Computed values

Crystal	Symmetry	System	Functional	Remark	Result
NdGa3(BO3)4	R32	B vacancy, site 9e at 0.44 0 0.5, in the growth that favours it most	r²SCAN with HSE06 band edges	-	formation energy with the Fermi level at midgap 2.20 eV
rhombohedral In2Ga3P4As	R3m, rhombohedral	-	DFT-PBEsol	-	minimum optical phonon frequency ω_min at the Γ point (imaginary modes negative) 37.38 cm⁻¹
tetragonal BaTiO3(110)/orthorhombic LaGaO3(100) interface	-	-	r²SCAN+rVV10	-	ideal work of separation 3.04 J m⁻²; shortest interfacial contact distance 1.99 Å; interface dipole Δ -0.27 eV
EuRh3C	Pm-3m	-	DFT (r2SCAN)	metallic, and in good metals electrons carry most of the heat	Pugh's ductility index (B/G) 2.86; longitudinal sound velocity vL 5.13 km/s; speed of sound (transverse waves) 2.50 km/s; average sound velocity 2.81 km/s; Debye temperature TD 342 K; κ_min 0.94 W/m·K
tetragonal Cs2PtI4Br2	I4/mmm, tetragonal	-	r²SCAN+rVV10	-	average Bader volume per Cs atom 37.5 Å³; average Bader volume per Pt atom 17.7 Å³; average Bader volume per I atom 44.2 Å³; average Bader volume per Br atom 36.8 Å³
monoclinic AgPdAs2O7	C2, monoclinic	-	DFT (r2SCAN)	-	Ag-site Vzz -6.33 ×10²¹ V/m²; ηQ(Ag) 0.90; As-site Vzz 12.2 ×10²¹ V/m²; ηQ(As) 0.60; As NQCC (absolute value) 91.9 MHz; maximum arsenic nuclear quadrupole resonance (NQR) frequency 48.7 MHz
loellingite iron diarsenide	-	-	hybrid DFT (HSE06)	-	ε∞ 16.7; optical refractive index 4.09; birefringence δ 0.071; normal-incidence reflectivity from ε∞ 0.368; electronic contribution to the polarizability 9.02 Å³ per formula unit
triclinic ZnV2Te2O10	P-1, triclinic	T = 300 K	DFT (r2SCAN)	-	median free path of the heat carriers 12 nm; v_median of heat-carrying phonons 2.7 km/s; median relaxation time τ of the heat carriers 4.6 ps
tetragonal MgZrRh2	P4/mmm, tetragonal	-	DFT (r2SCAN)	-	ηQ(Rh) 0.02
trigonal Li3DySb2	P-3m1, trigonal	-	DFT (r2SCAN)	-	elastic tensor component C11 105 GPa; elastic tensor component C12 19.6 GPa; elastic tensor component C13 20.5 GPa; elastic tensor component C33 94.3 GPa; elastic tensor component C44 38.1 GPa; elastic tensor component C14 -16.5 GPa
tetragonal YTi2Ge2	I4/mmm, tetragonal	-	DFT (r2SCAN)	-	max. atomic-sphere spin moment ms 0.72 μ_B
trigonal Al2WO6	P-31m, trigonal	hole carriers	HSE06+SOC	-	(S²σ/τ)_max at T = 300 K 12 ×10¹⁰ W/(m K² s); (S²σ/τ)_max at T = 600 K 39 ×10¹⁰ W/(m K² s); (S²σ/τ)_max at T = 900 K 66 ×10¹⁰ W/(m K² s)
orthorhombic PaFe2B6	Immm, orthorhombic	-	DFT (r2SCAN)	-	number of electrons in occupied 6d states per Pa atom 2.6; EF-referenced center of mass of the occupied Pa 6d partial DOS -5.10 eV; number of electrons in occupied 5f states per Pa atom 1.9; EF-referenced center of mass of the occupied Pa 5f partial DOS -1.73 eV; number of electrons in occupied 3d states per Fe atom 6.7; EF-referenced center of mass of the occupied Fe 3d partial DOS -3.06 eV
cubic V6RhIr	Pm-3, cubic	-	DFT (r2SCAN)	-	first-neighbor distance r(V–V) 2.38 Å; nearest-neighbour V–Ir distance 2.66 Å; nearest-neighbour V–Rh distance 2.66 Å
(211) monoclinic SrCaTiGeO6 surface	Pc, monoclinic	-	DFT (r2SCAN)	-	surface energy σ 1.28 J m⁻²
(10-12) hexagonal Cd3CoCr8S16 surface	P63mc, hexagonal	-	DFT (r2SCAN)	may be polar	surface energy σ 0.90 J m⁻²